Simulation summary

1. Sc6FeCo5 in Immm: r2SCAN field gradient Vzz (Fe) -8.69 ×10²¹ V/m², field gradient's asymmetry (Fe) 0.25
2. La6Au5Zn in Immm: r2SCAN field gradient Vzz (Zn) -1.07 ×10²¹ V/m², field gradient's asymmetry (Zn) 0.57, quadrupole coupling size (Zn) 3.16 MHz, highest NQR line (Zn) 0.899 MHz
3. monoclinic Rh3Mg9La in C2/m: r2SCAN field gradient Vzz (La) 7.17 ×10²¹ V/m², field gradient's asymmetry (La) 0.30, quadrupole coupling size (La) 35.7 MHz, highest NQR line (La) 7.58 MHz
4. MgRh2Al2 in P4/mbm: r2SCAN field gradient Vzz (Al) -1.67 ×10²¹ V/m², field gradient's asymmetry (Al) 0.48, quadrupole coupling size (Al) 5.92 MHz, highest NQR line (Al) 1.71 MHz
5. cubic Bi4Ge3O12 in I-43d: r2SCAN field gradient Vzz (Bi) -43.6 ×10²¹ V/m², field gradient's asymmetry (Bi) 0.00, quadrupole coupling size (Bi) 445 MHz, highest NQR line (Bi) 74.2 MHz, field gradient Vzz (Ge) 2.48 ×10²¹ V/m², field gradient's asymmetry (Ge) 0.00
6. rhombohedral Ca8AsP3Br4 in R-3m: r2SCAN+rVV10 field gradient Vzz (As) 3.70 ×10²¹ V/m², field gradient's asymmetry (As) 0.00, quadrupole coupling size (As) 27.8 MHz, highest NQR line (As) 13.9 MHz, field gradient Vzz (P) 1.59 ×10²¹ V/m², field gradient's asymmetry (P) 0.21
7. tetragonal AgAcF4 in P4/mmm: r2SCAN field gradient Vzz (Ag) 0.50 ×10²¹ V/m², field gradient's asymmetry (Ag) 0.00, field gradient Vzz (Ac) 12.0 ×10²¹ V/m², field gradient's asymmetry (Ac) 0.00, field gradient Vzz (F) 0.65 ×10²¹ V/m², field gradient's asymmetry (F) 0.55
8. Ag2PTeSe4 in P1: r2SCAN+rVV10 field gradient Vzz (P) -8.38 ×10²¹ V/m², field gradient's asymmetry (P) 0.35, field gradient Vzz (Te) -52.5 ×10²¹ V/m², field gradient's asymmetry (Te) 0.33
9. tetragonal TlHg6Na in P4/mmm: r2SCAN field gradient Vzz (Na) -0.16 ×10²¹ V/m², field gradient's asymmetry (Na) 0.00, quadrupole coupling size (Na) 0.408 MHz, highest NQR line (Na) 0.204 MHz, field gradient's asymmetry (Tl) 0.00
10. monoclinic InCo2Sc8 in C2/m: r2SCAN field gradient Vzz (Co) 4.63 ×10²¹ V/m², field gradient's asymmetry (Co) 0.45, quadrupole coupling size (Co) 47.1 MHz, highest NQR line (Co) 9.87 MHz, field gradient Vzz (In) 3.65 ×10²¹ V/m², field gradient's asymmetry (In) 0.26
11. rhombohedral Hf4ScC3N2 in R-3m: r2SCAN field gradient Vzz (Sc) 0.55 ×10²¹ V/m², field gradient's asymmetry (Sc) 0.00, quadrupole coupling size (Sc) 2.92 MHz, highest NQR line (Sc) 0.625 MHz, field gradient Vzz (N) -0.56 ×10²¹ V/m², field gradient's asymmetry (N) 0.00
12. monoclinic PuNpO6Br2 in C2/m: r2SCAN+U field gradient Vzz (Br) 57.2 ×10²¹ V/m², field gradient's asymmetry (Br) 0.46, quadrupole coupling size (Br) 427 MHz, highest NQR line (Br) 221 MHz
13. hexagonal CoTiC in P-62m: r2SCAN field gradient Vzz (Ti) 0.45 ×10²¹ V/m², field gradient's asymmetry (Ti) 0.48, quadrupole coupling size (Ti) 2.68 MHz, highest NQR line (Ti) 0.560 MHz, field gradient Vzz (Co) 0.56 ×10²¹ V/m², field gradient's asymmetry (Co) 0.66
14. SrRhCu2 in R3m: r2SCAN field gradient Vzz (Sr) -8.69 ×10²¹ V/m², field gradient's asymmetry (Sr) 0.00, quadrupole coupling size (Sr) 64.1 MHz, highest NQR line (Sr) 10.7 MHz, field gradient Vzz (Rh) 5.18 ×10²¹ V/m², field gradient's asymmetry (Rh) 0.00
15. hexagonal GaRhZr in P63/mmc: r2SCAN field gradient Vzz (Ga) 9.48 ×10²¹ V/m², field gradient's asymmetry (Ga) 0.00, quadrupole coupling size (Ga) 39.2 MHz, highest NQR line (Ga) 19.6 MHz
16. monoclinic ZnPdCa3 in P21/m: r2SCAN field gradient Vzz (Pd) 2.75 ×10²¹ V/m², field gradient's asymmetry (Pd) 0.98, quadrupole coupling size (Pd) 43.9 MHz, highest NQR line (Pd) 11.7 MHz, field gradient Vzz (Zn) -2.46 ×10²¹ V/m², field gradient's asymmetry (Zn) 0.37
17. TaRuPd2 in P4/mmm: r2SCAN field gradient Vzz (Ta) 3.11 ×10²¹ V/m², field gradient's asymmetry (Ta) 0.00, quadrupole coupling size (Ta) 238 MHz, highest NQR line (Ta) 51.0 MHz, field gradient Vzz (Ru) -5.17 ×10²¹ V/m², field gradient's asymmetry (Ru) 0.00
18. YPd2Ga2 in I4/mmm: r2SCAN field gradient Vzz (Y) 7.45 ×10²¹ V/m², field gradient's asymmetry (Y) 0.00, field gradient Vzz (Pd) -2.73 ×10²¹ V/m², field gradient's asymmetry (Pd) 0.00, quadrupole coupling size (Pd) 43.5 MHz, highest NQR line (Pd) 13.0 MHz
19. monoclinic RhMg3Sr in P21/m: r2SCAN field gradient Vzz (Sr) 5.01 ×10²¹ V/m², field gradient's asymmetry (Sr) 0.71, quadrupole coupling size (Sr) 36.9 MHz, highest NQR line (Sr) 5.90 MHz, field gradient Vzz (Rh) -5.13 ×10²¹ V/m², field gradient's asymmetry (Rh) 0.94
20. orthorhombic Pt4Co3Mn in Pmma: r2SCAN field gradient Vzz (Mn) -1.14 ×10²¹ V/m², quadrupole coupling size (Mn) 9.09 MHz, highest NQR line (Mn) 2.71 MHz
21. Ac2ReO5 in I4/m: r2SCAN field gradient Vzz (Ac) 11.2 ×10²¹ V/m², field gradient's asymmetry (Ac) 0.61, field gradient Vzz (Re) 47.3 ×10²¹ V/m², field gradient's asymmetry (Re) 0.00, quadrupole coupling size (Re) 2217 MHz, highest NQR line (Re) 665 MHz
22. tetragonal Al4Ru5Hf in P4/mmm: r2SCAN field gradient Vzz (Hf) -0.99 ×10²¹ V/m², field gradient's asymmetry (Hf) 0.00, quadrupole coupling size (Hf) 80.6 MHz, highest NQR line (Hf) 17.3 MHz
23. Y3RuPd2 in P4/mmm: r2SCAN field gradient Vzz (Ru) 4.30 ×10²¹ V/m², field gradient's asymmetry (Ru) 0.00, quadrupole coupling size (Ru) 47.8 MHz, highest NQR line (Ru) 14.3 MHz, field gradient Vzz (Pd) -1.73 ×10²¹ V/m², field gradient's asymmetry (Pd) 0.00
24. monoclinic Pd3NiTi2ZrAs4 in Pm: r2SCAN field gradient Vzz (Zr) -4.14 ×10²¹ V/m², field gradient's asymmetry (Zr) 0.99, quadrupole coupling size (Zr) 17.6 MHz, highest NQR line (Zr) 4.67 MHz, field gradient Vzz (Ni) 0.97 ×10²¹ V/m², field gradient's asymmetry (Ni) 0.21